Calculated properties

ZnSiSb2 (space group I-42d) by HSE06+D3 => total magnetic moment per formula unit 0.00 μB
cubic VRuIr6 (space group Fm-3m) by r2SCAN meta-GGA => total magnetic moment 0.54 μB per formula unit
orthorhombic BaSr3Ni2O8 (space group Amm2) by HSE06 hybrid DFT => M_tot 0.22 μB per formula unit
tetragonal Sc2AlSi2 (space group P4/mbm) by r2SCAN meta-GGA => total magnetic moment 0.00 μB per formula unit
MnCd2 (space group P4/mmm) by TM (remark: not the ground state) => total magnetic moment per formula unit 3.50 μB
hexagonal HgKr3 (space group P63/mmc) by r2SCAN+rVV10 => net moment 0.00 μB/formula unit
Rh3IrPt2 (space group P4/mmm) by r2SCAN meta-GGA => total magnetic moment 0.00 μB/formula unit
orthorhombic InGaAsP (space group Pmm2) by r2SCAN+rVV10 => total spin moment 0.00 μB/formula unit